Simulation summary

Compound & Symmetry & Method & Calculated onset above band gap [eV] & Onset of direct absorption at 10 per μm [eV] & Direct absorption at 589 nm [per μm] & Efficiency of an ideal solar cell 0.5 μm thick by direct absorption [%] \\
\hline
CrFe$_4$LaSr$_4$O$_{15}$ & Cm, monoclinic & r2SCAN+U shifted to the HSE06 gap & 0.00 & 1.40 & 26 & 32.8 \\